First-principles data

With r2SCAN + SOC, we obtain for holes in C6H5NO7PbS (P-1) a Seebeck coefficient S at T = 300 K and doping concentration 1e+18 cm⁻³ of 637 uV/K, a Seebeck coefficient S at T = 300 K and doping concentration 1e+19 cm⁻³ of 439 uV/K, a Seebeck coefficient S at T = 300 K and doping concentration 1e+20 cm⁻³ of 245 uV/K and a Seebeck coefficient S at T = 300 K and doping concentration 1e+21 cm⁻³ of 72 uV/K.
Calculations on cubic perovskite CsHgF3 (Pm-3m) (-3.6% isotropic strain within the (111) plane) with PBEsol+D3(BJ) yield an effective mass of electrons of 0.33 m_0.
Calculations on C5H7CdCl2NO2 (P2_12_12_1) with r2SCAN+rVV10 yield an average net Bader charge per N atom of -0.76 e, an average net Bader charge per H atom of 0.27 e, an average net Bader charge per Cd atom of 1.27 e, an average net Bader charge per C atom of 0.19 e, an average net Bader charge per O atom of -0.98 e and an average net Bader charge per Cl atom of -0.67 e.
Calculations on Sc6CuP2 (P-62m) with DFT (r2SCAN) yield an optical dielectric constant (real part, 633 nm) of -0.87 and an Im(ε) at 633 nm of 13.
Calculations on Sn substituting for In in Ba2InGaO5 (Imma) with hybrid DFT (HSE06) yield a (0/1+) charge transition level above the VBM of 2.89 eV and a (0/1+) charge transition level below the CBM of 0.01 eV.
With r2SCAN+rVV10, we obtain for Pm-3n Mo3Ga(110) on Pnma Sr3GeO(100) (remark: this method failed a lab check: work of separation) an ideal work of separation of 2.15 J/m².
Calculations on Ga2TiO5 (Cmcm) with r2SCAN shifted to the HSE06 gap yield a refractive index for 589 nm light polarised parallel to the a-axis of 2.03, a refractive index along the b axis at 589 nm of 2.05 and a refractive index along the c axis at 589 nm of 2.08.
With MACE-MPA-0 (machine-learned potential), we obtain for TaIrRhIn (I-4m2) a G_Hill of 93.90 GPa, a Hill-averaged Young's modulus of 249.3 GPa, an elastic modulus C11 of 329.8 GPa, an elastic modulus C12 of 183.9 GPa, an elastic modulus C13 of 194.2 GPa and an elastic modulus C33 of 370.6 GPa.
With DFT (r2SCAN), we obtain for 2H-molybdenum sulfide selenide (P6_3mc) a slope of the CB edge energy vs. temperature at T = 300 K in a fixed cell of -0.17 meV/K, a ZPR_c at fixed lattice constants of -30 meV and an electron–phonon renormalisation of the conduction band minimum at 300 K with fixed lattice parameters of -62 meV.
Calculations on WRu12 (Im-3) with DFT (r2SCAN) yield a formation enthalpy of 0.26 eV per atom.
With DFT (r2SCAN), we obtain for Mg5Ag4Al (P4/mmm) a bulk modulus B of 67 GPa.
Calculations on Pb2AlTaO6 (P4/mmm) (P4/mmm ordering, 67% unlike pairs) with hybrid DFT (HSE06) yield an average volume per atom of 12.1 Å^3/atom.
With DFT-PBEsol, we obtain for Au4In3Sb (Cmmm) (remark: doubtful: it relaxed to a cell whose proportions differ from the given one's by over 8%) an average volume per atom of 22.2 Å^3/atom.
Calculations on a Pt(100)/HgCdTe2(001) [zincblende (100)] junction with r2SCAN+rVV10 (remark: this method failed a lab check: work of separation) yield an ideal work of separation of 2.29 J/m².
Calculations on LaRh3Pt2 (P6/mmm) with DFT (r2SCAN) yield an absorption cross section per particle volume (C_abs/V) for a small sphere immersed in water, 400 to 700 nm of 13 μm²/μm³ and an absorption cross section per particle volume (C_abs/V) for a small sphere immersed in water, 700 to 1350 nm of 3.5 μm²/μm³.
With DFT (r2SCAN), we obtain for TlO(OH) (Pmn2_1) a hole eff. mass (c direction) of 1.9 m_0, a mh* (∥ a) of 2.2 m_0 and a hole effective mass along b of 3.4 m_0.
With r2SCAN+U+rVV10, we obtain for Sr2MnCl6 (P21/c) an E_above_hull of 3 meV atom⁻¹ and a volumetric mass density of 3.26 g/cm3.
Calculations on Au3Cd (Pm-3m) with DFT (r2SCAN) yield a bulk modulus B of 132 GPa.
With r2SCAN+rVV10 with HSE06 band edges, we obtain for a CoPt(001)/GeAsSe(001) stack (remark: this method failed a lab check: a barrier's change between two metals on one substrate) an Ec − EF at the interface of 1.30 eV and an EF − Ev at the interface of 0.974 eV.
With r2SCAN+rVV10, we obtain for C20H20Br2CuN4O4 (P-1) a modulus of the bromine nuclear quadrupole coupling e²Qq/h of 192 MHz and a highest pure quadrupole resonance frequency of bromine of 97.5 MHz.
Calculations on Pb3Hg2S4Te (Imm2) with PET-OMat-S (machine-learned potential) yield a formation enthalpy of -0.24 eV per atom.
With DFT (r2SCAN), we obtain for gadolinium indate (P6_3cm) a bulk modulus divided by modulus of rigidity of 2.50, a longitudinal speed of sound of 5.66 km s⁻¹, a transverse acoustic velocity of 2.89 km s⁻¹, a Debye sound velocity vD of 3.24 km s⁻¹, a Debye temperature of 396 K and a minimal lattice thermal conductivity (k_min) of 1.1 W m-1 K-1.
Calculations on BaCu2GeTe4 (P3_121) with r2SCAN+rVV10 yield an average volume per atom of 30.2 Å^3/atom.
With DFT (r2SCAN), we obtain for CaIrSi (Pnma) a bulk modulus B of 125 GPa.
Calculations on ZrSnS3Se (C2/m) with WC yield a calculated energy gap between occupied and unoccupied states of 0.000 eV.
With DFT (r2SCAN), we obtain for Ti4SnSe8 (R-3m) a magnetisation μ0M of 0.072 T and an electron spin polarisation at εF of 85 %.
Calculations on CaRu3B2 (P6/mmm) with DFT-PBEsol (remark: without LO-TO splitting) yield an ω_max(Γ) of 623 cm⁻¹.
Calculations on ZnHfF6 (P-31c) with DD-RSH-CAM yield a calculated direct band gap of 13.01 eV.
Calculations on calcium niobium oxynitride (Pmc2_1) with DFT (r2SCAN) (remark: without LO-TO splitting) yield an ω_max(Γ) of 934 cm⁻¹.
Calculations on weberite-type Ho3TaO7 with DFT (r2SCAN) yield a Raman shift Δν̃ of the most intense peak of 801 cm⁻¹, a percent area of the most intense Raman band of 23, an absolute Raman scattering efficiency of the strongest line of 120 ×10⁻⁹ per cm per sr, a Raman efficiency (total) of 540 ×10⁻⁹ per cm per sr and an average high-frequency dielectric constant ε∞ of 4.21.
With DFT (r2SCAN), we obtain for LiEu2H4 (I4/mmm) an absorption cross section per particle volume (C_abs/V) for a small sphere immersed in water, 400 to 700 nm of 22 μm²/μm³ and an absorption cross section per particle volume (C_abs/V) for a small sphere immersed in water, 700 to 1350 nm of 7.8 μm²/μm³.
Calculations on Rb2PdH6 (Fm-3m) (+1.6% uniaxial strain along [110], other dimensions held) with MGGAC yield a calculated direct band gap of 4.247 eV.